First-principles data

HSE06 run on Mo2AlBi3O12 (C2/c, monoclinic) finished: theoretical direct band gap = 3.83 eV, theoretical band gap in the presence of spin-orbit coupling = 3.65 eV, theoretical smallest same-k valence-to-conduction gap with SOC = 3.69 eV
r2SCAN run on IrAg2BaF8 (P2/m, monoclinic) (remark: has imaginary modes) finished: largest imaginary phonon frequency = -728 1/cm
r2SCAN run on Ni31Si12 (P321, trigonal) finished: ΔEf = -0.46 eV/atom [lab value: formation enthalpy = -1850 kJ/mol]
r2SCAN with HSE06 band edges run on rock-salt MgSe (Fm-3m), Mg vacancy finished: (-/2-) defect level above the top of the valence band = 0.81 eV, (-/2-) defect level below the bottom of the conduction band = 1.84 eV
HSE06 run on PbSi5 (C2/m, monoclinic), biaxial ε∥ = +1.2%, (001) plane finished: mean atomic volume = 23.2 Å³ per atom
r2SCAN run on MnCo2Si (P4/mmm, tetragonal), neutral silicon monovacancy, in the silicon-rich limit (remark: ends as Co on Si's site beside a vacancy of Co) finished: formation energy = 3.17 eV
a dielectric-dependent hybrid + spin-orbit coupling run on KNbO3/SrTi0.75Zr0.25O3 heterojunction on a (001) SrTiO3 substrate finished: valence band offset (KNbO3 relative to SrTi0.75Zr0.25O3) = 0.092 eV, theoretical band gap Eg of KNbO3 = 2.983 eV, theoretical band gap Eg of SrTi0.75Zr0.25O3 = 3.737 eV
r2SCAN shifted to the HSE06 gap run on lithium yttrium tungstate (LiYW2O8) (P2/c, monoclinic) finished: absorption threshold for vertical transitions at α = 1 μm⁻¹ = 5.28 eV, theoretical E_onset − Eg = 0.16 eV, absorption threshold for vertical transitions at α = 10 μm⁻¹ = 5.36 eV, absorption coefficient at 589 nm from direct transitions = 0.00 per μm, ideal solar cell efficiency for a 0.5 μm thick absorber with direct absorption only = 0.0 %
r2SCAN run on Y2GaAl3 (Pmm2) finished: C_abs/V of a small sphere in water (400–700 nm) = 12 μm²/μm³, C_abs/V of a small sphere in water (700–1350 nm) = 5.3 μm²/μm³
r2SCAN run on Li6Si2O7 (P-421m) finished: Li RMS displacement per axis at 298 K = 0.114 angstrom, Si RMS displacement per axis at 298 K = 0.065 angstrom, O RMS displacement per axis at 298 K = 0.094 angstrom
HSE06 run on CoZnNa2F7 (Imma, orthorhombic) finished: magnitude of the largest Co magnetic moment within atomic spheres = 3.23 μB, magnitude of the largest F magnetic moment within atomic spheres = 0.11 μB
r2SCAN shifted to the HSE06 gap run on ZnSr2TeO6 (C2/m, monoclinic) finished: long-wavelength limit of the optical refractive index n∞ = 1.93, optical dielectric constant = 3.71, n at 589 nm = 1.96, Δn (long-wavelength limit) = 0.014, refractive-index anisotropy at 589 nm = 0.015, νd = 35